DFT results

Within r²SCAN+D3(BJ)-ATM, cubic ordered GaSb0.125P0.875 [F-43m] is found to have a GaP–GaSb mixing energy (F-43m endmembers as reference) of 42.45 meV atom⁻¹.